r²SCAN+rVV10 run on Cl9 Eu4 (C2/c) finished: magnetisation = 0.94 T, spin polarisation at Fermi level = 100 %
r²SCAN+rVV10 run on Np3 Pu1 Se8 Tl3 (R-3m) finished: magnetisation = 0.40 T, spin polarisation at Fermi level = 100 %
DFT-r2SCAN run on Ba2 Co1 O6 Re1 (Fm-3m) finished: magnetisation = 0.00 T
r²SCAN+U run on beta-tungsten oxide (W10O29) finished: magnetisation = 0.005 T, spin polarisation at Fermi level = 7 %
r²SCAN+rVV10 run on Fr1 Te2 V1 (C2/c) finished: magnetisation = 0.14 T
DFT-r2SCAN run on Ni1 Zn3 Zr2 (P63/mmc) finished: magnetisation = 0.24 T, spin polarisation at Fermi level = 28 %
r²SCAN+U run on Ce1 I6 In2 Na1 (R3) finished: magnetisation = 0.026 T
DFT-r2SCAN run on Ca2LaMg2 (Cmcm) finished: magnetisation = 0.018 T, spin polarisation at Fermi level = 14 %
DFT-r2SCAN run on Al1 Fe2 (Immm) finished: magnetisation = 1.54 T, spin polarisation at Fermi level = -13 %
DFT-r2SCAN run on Au1 Ni1 Pd1 (Cmcm) finished: magnetisation = 0.26 T, spin polarisation at Fermi level = -41 %
DFT-r2SCAN run on Fe1 Pd13 (C2/m) finished: magnetisation = 0.44 T, spin polarisation at Fermi level = -63 %
DFT-r2SCAN run on Co2 P1 Si1 Y1 (I4mm) finished: magnetisation = 0.21 T, spin polarisation at Fermi level = 15 %
r²SCAN+U run on lithium vanadium pyrophosphate (P21) finished: magnetisation = 0.18 T
DFT-r2SCAN run on Ba1 O6 Pd1 Ru1 (P312) finished: magnetisation = 0.17 T, spin polarisation at Fermi level = 100 %
DFT-r2SCAN run on Co2 Sn1 Ti2 (R-3m) finished: magnetisation = 0.18 T, spin polarisation at Fermi level = -1 %
DFT-r2SCAN run on Bi1 Ge5 Y8 (I-4) finished: magnetisation = 0.026 T, spin polarisation at Fermi level = 46 %
r²SCAN+U run on post-perovskite ferric oxide finished: magnetisation = 0.00 T, lead of parallel spins over the best other order = -174 meV per magnetic atom [observed: Fe2O3 (γ): saturation magnetisation = 0.52 T (298 K)]
DFT-r2SCAN run on Ti2CoNi9 (P4/mmm) finished: magnetisation = 0.38 T, spin polarisation at Fermi level = -81 %
DFT-r2SCAN run on Mn4 Pa1 S8 Sn1 (R3m) finished: magnetisation = 0.35 T, spin polarisation at Fermi level = -32 %
DFT-r2SCAN run on Au1 Nb6 V1 (Cmmm) finished: magnetisation = 0.056 T, spin polarisation at Fermi level = 9 %
DFT-r2SCAN run on Gd6 Np1 O12 (R-3) finished: magnetisation = 0.042 T
r²SCAN+U run on Ba1 Cl6 U1 (R-3) finished: magnetisation = 0.086 T
r²SCAN+U run on Co1 Cr1 O8 P2 (P21/m) finished: magnetisation = 0.089 T
DFT-r2SCAN run on Co3 Fe1 Ti2 (P-3m1) finished: magnetisation = 1.01 T, spin polarisation at Fermi level = 56 %
DFT-r2SCAN run on Co1 Mn1 Ni1 Si1 (F-43m) finished: magnetisation = 1.50 T, spin polarisation at Fermi level = -7 %
r²SCAN+U run on Cd2 Co1 Np1 O6 (P21/c) finished: magnetisation = 0.38 T
DFT-r2SCAN run on Mn3 Pt12 Sn1 (P4/mmm) finished: magnetisation = 0.67 T, spin polarisation at Fermi level = 11 %
DFT-r2SCAN run on Cu14 O37 Sc14 (P1) finished: magnetisation = 0.00 T, spin polarisation at Fermi level = -17 %
DFT-r2SCAN run on Bi1 Eu1 F1 O2 (P21/m) finished: magnetisation = 0.84 T, spin polarisation at Fermi level = 91 %
DFT-r2SCAN run on Cr1 Mn1 Ru1 Si1 (F-43m) finished: magnetisation = 0.23 T, spin polarisation at Fermi level = 95 %
r²SCAN+U+rVV10 run on Br12 Li1 Mn5 (C2/m) finished: magnetisation = 0.59 T, spin polarisation at Fermi level = 100 %
DFT-r2SCAN run on Ce2 O1 Se2 (Ibam) finished: magnetisation = 0.20 T, spin polarisation at Fermi level = 82 %